Within r2SCAN+rVV10, BiAuSe (P3m1) is found to have a Se 4p electron count per atom (filled states) of 4.6 and an occupied Se 4p band centre relative to EF of -3.48 eV.
Within r2SCAN, a (111)-oriented B20 MnGe surface (terminated by a half-occupied layer of Ge over 3 Mn and, on the other side, terminated by a half-occupied layer of Ge over Mn) is found to have an average surface energy of the two slab faces of 1.17 J/m^2 and an average of the principal surface stresses (mean of both faces, tension positive) of 0.6 N/m.
NaLiTiN2 (C2/m) was studied in r2SCAN, where its Ti 3d electron count per atom (filled states) equals 2.3, its normalized first moment of the occupied Ti 3d projected density of states about the VBM equals -2.06 eV, its N 2p electron count per atom (filled states) equals 4.4 and its normalized first moment of the occupied N 2p projected density of states about the VBM equals -1.69 eV.
Within optB88-vdW, AgAuS (P1) (P1-type order, 62% pairs of dissimilar atoms) is found to have a hole conductivity effective mass (directional harmonic mean) of 0.381 m_0.
Within DD-r2SCANH with spin-orbit coupling, SiAs4S8 (F-43m) is found to have an offset of the lowest direct gap above the band gap computed with DD-r²SCANH of 0.76 eV.
a (100)-oriented BaMg2Si2 surface (I4/mmm) (d_slab = 13.8 Å) was studied in r2SCAN, where its surface energy per unit area equals 0.95 J/m^2.
Within HSE06, on the structure from r2SCAN+U, Zn2CoV2O8 (Cmce) is found to have a high-frequency dielectric constant of 4.38.
ScTiAl4 (F-43m) was studied in PET-OMat-S (machine-learned potential) (remark: without LO-TO splitting), where its highest Γ-point phonon frequency equals 506 cm⁻¹.
HfZr5N6 (C2/m) was studied in r2SCAN, where its Hf 5d projected DOS at the Fermi level (states/eV per Hf atom) equals 0.36, its Zr 4d projected DOS at the Fermi level (states/eV per Zr atom) equals 0.52 and its N 2p projected DOS at the Fermi level (states/eV per N atom) equals 0.11.
Within HSE06, a random substitutional alloy of CuAlxSc1−xO2 (x = 0.5) (R-3m) is found to have a calculated Eg (with SOC) of 3.52 eV, a calculated smallest valence-to-conduction band separation at the same k-point of 3.66 eV and a calculated band-gap bowing of 0.95 eV.
Within r2SCAN, YCu4Zn2 (I4/mmm) (+0.75% biaxial strain in the (001) plane) is found to have a lowest q = 0 optical phonon frequency ν_opt (minus sign if imaginary) of 99.45 cm⁻¹.
C12H20MgN2 (P-1) was studied in HSE06, where its calculated electronic band gap equals 2.59 eV.
Within r2SCAN, Sr2YSbO6 (Fm-3m) is found to have an O 2p electron count per atom (filled states) of 5.1 and a normalized first moment of the occupied O 2p projected density of states about the VBM of -1.84 eV.
A Fe dopant on a Co site (Fe_Co) in ScCoSn4 (Fmmm) (1 out of 4) was studied in r2SCAN (remark: doubtful: the k-mesh, or the interpolation on it, may be too coarse), where its a-axis lattice constant equals 9.135 Å and its b equals 9.155 Å.
Within MACE-MPA-0 (machine-learned potential), MnGe4 (Fmmm) is found to have a ΔEf of 0.05 eV/atom.
Within r2SCAN+rVV10, a (11-2)-oriented C3H6N7NaO2 surface (C2/c) (terminated by H (out of Na2H6) over H2O (out of CH2NO2), N (out of HN2), N, C (out of CN2), CN, 2 N (out of CN2), HN (out of HN2), CHNO2 (out of CH2NO2) and Na2H6 and, on the other side, terminated by H (out of CH2NO2) over N (out of HN2), N, C (out of CN2), CN, 2 N (out of CN2), HN (out of HN2), CNO (out of CH2NO2), Na2H5 (out of Na2H6), CH2NO2, HN2, N, CN2, CN, CN, CN2, N, HN2, CH2NO2 and Na2H6) is found to have an average surface energy of the two slab faces of 0.27 J/m^2, a filled surface-state position with respect to the VB maximum of 0.44 eV and an average of the principal surface stresses (mean of both faces, tension positive) of 0.1 N/m.
Within r2SCAN, Mg3ZnO4 (Pm-3m) (calculated at 300 K) is found to have a Λ_median of heat-carrying phonons of 140 nm, a median vg (heat carriers) of 5.3 km/s and a median τph (heat carriers) of 19 ps.
Within r2SCAN, a neutral Ge vacancy in LaAuGe (P63mc) (Ge-rich) is found to have a formation energy before relaxation of 2.51 eV.
Within PBEsol, the (131) surface of Cr4Tc2NiAl2B6 (Cmmm) (no spin) is found to have a work function φ of 4.96 eV.
α-MgH2 (pressure: 1.5 GPa) was studied in PBEsol (remark: doubtful), where its mean coefficient of linear thermal expansion at room temperature equals 2.407 10⁻⁶/K, its linear thermal expansivity normal to the c-axis at room temperature equals 0.317 10⁻⁶/K, its linear expansion coefficient α∥c at room temperature equals 6.586 10⁻⁶/K and its mean Gruneisen parameter ⟨γ⟩ (300 K) equals 0.199.
Ba2Sc2Bi2S (I4/mmm) was studied in r2SCAN+rVV10, where its maximum ρλ over the transport axes equals 49.3 ×10⁻¹⁶ Ω m² and its spin polarization of the current equals 13 %.
LaCu4As3 (P4/mmm) was studied in r2SCAN, where its G equals 31.9 GPa, its Young's modulus equals 86.2 GPa, its ν equals 0.35, its density equals 7.36 g/cc, its modulus of hydrostatic compression equals 96.4 GPa and its universal anisotropic index equals 0.88.
Within r2SCAN, Tm5Re2O12 (C2/m) is found to have a Re-site Vzz of 21.6 ×10²¹ V/m², an EFG asymmetry (Re) of 0.59, a Re quadrupolar coupling constant CQ (absolute value) of 1012 MHz and a maximum rhenium nuclear quadrupole resonance (NQR) frequency of 287 MHz.
Sn2Pb2SSeTe2 (R-3m) (SL with (m, n) = (4, 4)) was studied in r2SCAN, where its average electron effective mass equals 0.12 m_0.